Calculated properties

Task: estimate the r2SCAN result for LiBC (P63/mmc).
Answer: isochoric heat capacity (50 K) 0.6 J/(mol K), isochoric heat capacity (100 K) 6.3 J/(mol K), isochoric heat capacity (200 K) 25.2 J/(mol K), isochoric heat capacity (298 K) 39.0 J/(mol K), isochoric heat capacity (600 K) 60.6 J/(mol K) and isochoric heat capacity (1000 K) 69.0 J/(mol K)

Q: What does r2SCAN+rVV10 give for InAlSnGaOx glass (In:Al:Sn:Ga = 38:29:17:16) (remark: a learned potential made the glass)?
A: The vibrational entropy at 300 K is 2.25 k_B per atom and the zero-point energy is 72.1 meV/atom.

Q: What does r2SCAN give for the La-Pt-Sn compound LaPtSn₃ (P2₁/m, No. 11)?
A: The energy above hull is 63 meV/atom, the cohesive energy is 4.58 eV/atom, the states at Fermi level is 0.33 per eV per atom, the unenhanced Sommerfeld coefficient is 3.95 mJ/(mol K²), the density is 8.95 g/cm³ and the formation energy with spin-orbit coupling is -0.685 eV/atom.

Task: estimate the r2SCAN result for the dysprosium iridium silicide DyIrSi (Pnma, No. 62).
Answer: isochoric heat capacity (50 K) 24.6 J/(mol K), isochoric heat capacity (100 K) 46.5 J/(mol K), isochoric heat capacity (200 K) 63.9 J/(mol K), isochoric heat capacity (298 K) 69.3 J/(mol K), isochoric heat capacity (600 K) 73.5 J/(mol K) and isochoric heat capacity (1000 K) 74.4 J/(mol K)

Q: What does PET-MAD, harmonic, on a structure that the potential relaxed and DFT didn't give for CaZrSe3 (P2/m)?
A: The ratio of the lowest phonon gap's upper edge to its lower (1 if there is no gap) by a learned potential is 1, the zero-point energy by a learned potential is 27.0 meV per atom and the vibrational entropy at 298 K by a learned potential is 184.0 J/(mol K).

Q: What does r2SCAN+rVV10 give for Cs3Au2I7 (I4/mmm)?
A: The energy above hull is 41 meV/atom, the cohesive energy is 2.62 eV/atom, the states at Fermi level is 0.14 per eV per atom, the unenhanced Sommerfeld coefficient is 4.0 mJ/(mol K²), the density is 5.65 g/cm³ and the formation energy with spin-orbit coupling is -0.929 eV/atom.

Q: What does PBEsol+DMFT give for Sc2Fe3Al (P63/mmc)?
A: The electronic heat capacity coefficient γ is 69.66 mJ/(mol K²).

Q: What does r2SCAN give for the Sr-Ni-Zn compound SrNi₅Zn₇ (Imm2, No. 44)?
A: The energy above hull is 58 meV/atom, the cohesive energy is 2.92 eV/atom, the states at Fermi level is 0.39 per eV per atom, the unenhanced Sommerfeld coefficient is 11.8 mJ/(mol K²) and the density is 7.71 g/cm³.

Q: What does r2SCAN give for the Sc-Ir-Al compound Sc₆IrAl₅ (Cmmm, No. 65)?
A: The energy above hull is 45 meV/atom, the cohesive energy is 4.68 eV/atom, the states at Fermi level is 0.32 per eV per atom, the unenhanced Sommerfeld coefficient is 9.0 mJ/(mol K²), the density is 4.43 g/cm³ and the formation energy with spin-orbit coupling is -0.577 eV/atom.

Q: What does r2SCAN give for YbZr(PO₄)₂ (C2, No. 5)?
A: The energy above hull is 60 meV/atom, the cohesive energy is 6.11 eV/atom, the states at Fermi level is 0.53 per eV per atom, the unenhanced Sommerfeld coefficient is 14.9 mJ/(mol K²), the density is 5.40 g/cm³ and the formation energy with spin-orbit coupling is -3.005 eV/atom.

Q: What does r2SCAN give for the Co-Ni-Ir compound Co₅Ni₄Ir (P1, No. 1)?
A: The energy above hull is 22 meV/atom, the cohesive energy is 4.94 eV/atom, the states at Fermi level is 0.74 per eV per atom, the unenhanced Sommerfeld coefficient is 17.6 mJ/(mol K²), the density is 10.81 g/cm³ and the formation energy with spin-orbit coupling is -0.001 eV/atom.

Task: estimate the r2SCAN+rVV10 result for the potassium copper sulfide K₃CuS₂ (R3̄c, No. 167).
Answer: vibrational entropy (50 K) 32.4 J/(mol K), vibrational entropy (100 K) 91.2 J/(mol K), vibrational entropy (200 K) 175.2 J/(mol K), vibrational entropy (298 K) 230.4 J/(mol K), vibrational entropy (600 K) 331.8 J/(mol K) and vibrational entropy (1000 K) 407.4 J/(mol K)

Q: What does PBEsol+DMFT give for Sc6Ru3Ir2 (Immm)?
A: The electronic heat capacity coefficient γ is 15.06 mJ/(mol K²).

Task: estimate the r2SCAN result for the Sr-Ag compound SrAg₅ (P6/mmm, No. 191).
Answer: isochoric heat capacity (50 K) 82.2 J/(mol K), isochoric heat capacity (100 K) 124.8 J/(mol K), isochoric heat capacity (200 K) 142.8 J/(mol K), isochoric heat capacity (298 K) 146.4 J/(mol K), isochoric heat capacity (600 K) 148.8 J/(mol K) and isochoric heat capacity (1000 K) 149.4 J/(mol K)

Q: What does r2SCAN give for the calcium lanthanum palladium silicide CaLaPd₅Si₂ (P4/mmm, No. 123)?
A: The energy above hull is 36 meV/atom, the cohesive energy is 4.83 eV/atom, the states at Fermi level is 0.42 per eV per atom, the unenhanced Sommerfeld coefficient is 8.91 mJ/(mol K²) and the density is 7.88 g/cm³.

Task: estimate the r2SCAN result for the Ba-Au-Zn compound BaAuZn (Immm, No. 71).
Answer: energy above hull 21 meV/atom, cohesive energy 2.88 eV/atom, states at Fermi level 0.58 per eV per atom, unenhanced Sommerfeld coefficient 4.08 mJ/(mol K²), density 7.91 g/cm³ and formation energy with spin-orbit coupling -0.571 eV/atom